| formula | symmetry | system | functional | result |
|---|---|---|---|---|
| PtPd2 | Cmcm, No. 63 | -1.5% strain applied along the [001] axis | PBEsol | lowest optical phonon frequency at Γ (imaginary shown as negative) 106.2 1/cm |
| BaCuGe3 | I4mm, No. 107 | - | PBEsol | lowest optical phonon frequency at Γ (imaginary shown as negative) 100.2 1/cm; phonon-limited basal-plane resistivity at 300 K 9.566 μΩ-cm; e-ph resistivity at 300 K (I ∥ c) 63.26 μΩ-cm; electron-phonon coupling strength λ 0.268; electron mean free path λ (300 K) 15.63 nm |
| Pt3Rh | Pm-3m, No. 221 | - | r2SCAN | lowest optical phonon frequency at Γ (imaginary shown as negative) 126.2 1/cm; electron-phonon coupling strength λ 0.585; electron mean free path λ (300 K) 4.507 nm |
| τ-MnAl | P4/mmm, No. 123 | - | BEEF-vdW | lowest optical phonon frequency at Γ (imaginary shown as negative) 283.3 1/cm |
| Li2TlPO4 | I-42m | -1.5% uniaxial strain along [100], other dimensions held | LDA+SOC | lowest optical phonon frequency at Γ (imaginary shown as negative) 58.45 1/cm |
| BaSnN2 | I-42d | - | r2SCAN | lowest optical phonon frequency at Γ (imaginary shown as negative) 98.08 1/cm |
| L12 TiPd3 | Pm-3m, No. 221 | +0.75% biaxial strain parallel to (111) | MEAM (force field) | lowest optical phonon frequency at Γ (imaginary shown as negative) 129.1 1/cm |
| Cu2GaAlS4 | I-42m | - | PET-OMAD-S (machine-learned potential) | lowest optical phonon frequency at Γ (imaginary shown as negative) 86.14 1/cm; average κL at 300 K 8.345 W/m·K; lattice thermal conductivity perpendicular to the c axis at 300 K 8.631 W/m·K; c-axis κ_lat at 300 K 7.773 W/m·K; κl,avg (300 K, no isotope scattering) 8.413 W/m·K |
| TiHfWC3 | Imm2, No. 44 | - | PBEsol | lowest optical phonon frequency at Γ (imaginary shown as negative) 132.2 1/cm |
| Hf2PtS4Se2 | P3m1, No. 156 | - | rVV10 | lowest optical phonon frequency at Γ (imaginary shown as negative) 20.06 1/cm |
| In4P3As | P3m1, No. 156 | - | GFN1-xTB (tight binding) | lowest optical phonon frequency at Γ (imaginary shown as negative) 29.00 1/cm |
| Sr3GeO4 | Amm2, No. 38 | - | vdW-DF2 | lowest optical phonon frequency at Γ (imaginary shown as negative) -236.0 1/cm |